DFT results

cubic NbFe₄Sn (space group F4̄3m, cubic) / DFT (r2SCAN) / interband ε2 (3 eV) 18 / interband ε2 (5 eV) 9.3
triclinic Cs₂Al₂O(AsO₄)₂ (space group P1̄, triclinic), at 300 K / DFT (r2SCAN) / median speed (heat carriers along the worst direction) 1.4 km/s
ZnTe(001) with a TiN overlayer / r²SCAN with HSE06 band edges (remark: this method failed a lab check: a barrier's change between two contacts on one III–V crystal; this method failed a lab check: a barrier's change between two nitrides or other such compounds on Si or Ge) / electron barrier 1.40 eV / hole barrier 0.56 eV
chalcopyrite CuGaSe₂ / DFT (r2SCAN) / vibrational free energy (50 K) 28 meV/atom / vibrational free energy (100 K) 24 meV/atom / vibrational free energy (200 K) 2 meV/atom / vibrational free energy (298 K) -30 meV/atom / vibrational free energy (600 K) -172 meV/atom / vibrational free energy (1000 K) -420 meV/atom
monoclinic CdSnAsP (space group Cc, monoclinic) / r²SCAN+rVV10 and r²SCAN / electron Frohlich coupling 0.061 / electron polaron binding 2.0 meV / electron polaron mass 0.040 m_e / hole Frohlich coupling 0.142 / hole polaron binding 4.6 meV / mean longitudinal polar phonon 32 meV
triclinic C₄₀H₂₈O₂P₂ (space group P1̄, triclinic) / r²SCAN+rVV10 / formation energy -0.06 eV per atom
rhombohedral La₃SnO₆ (space group R3̄, rhombohedral), free holes / HSE06+SOC (remark: The holes are so heavy that they may hop rather than move in bands, which the calculation assumes) / Seebeck coefficient at 300 K (doping 1e+18 per cm³) 732 μV/K / Seebeck coefficient at 300 K (doping 1e+19 per cm³) 533 μV/K / Seebeck coefficient at 300 K (doping 1e+20 per cm³) 334 μV/K / Seebeck coefficient at 300 K (doping 1e+21 per cm³) 129 μV/K
Y2AlS (space group Cmcm) / r²SCAN with the coupling to phonons / Sommerfeld coefficient γ in r2SCAN, with any correction for spin-orbit coupling 7.16 mJ/(mol K²)